Computed values

Compound; Symmetry; Method; Remark; Result
monoclinic Mn₃FeB₁₆; P2/m; r²SCAN; -; "energy above competing phases 3 meV/atom; states at Fermi level 0.08 per eV per atom"
monoclinic Tl₂RaGeTe₄; P2₁/c; r²SCAN; -; "energy above competing phases 8 meV/atom; cohesive energy 3.02 eV/atom"
tetragonal Au₅Zn₄Al; P4/mmm; r²SCAN; with spin-orbit coupling; energy above competing phases 36 meV/atom
monoclinic SrNi₂C₂; Pm; r²SCAN; -; "energy above competing phases 49 meV/atom; states at Fermi level 0.27 per eV per atom"
tetragonal Gd₂CoOs₃Ge₄; P4̄m2; r²SCAN; with spin-orbit coupling; energy above competing phases 32 meV/atom
Cu(HSO4)2; P21/c; r2SCAN+U+rVV10; -; energy above competing phases 15 meV/atom
orthorhombic Na₂BeF₄; Ama2; r²SCAN; -; energy above competing phases 8 meV/atom
Cs3Co2NbN4; P-1; r²SCAN; -; energy above competing phases 89 meV/atom
trigonal SrGe₃Si₄; P3̄m1; r²SCAN; -; "energy above competing phases 52 meV/atom; states at Fermi level 0.01 per eV per atom"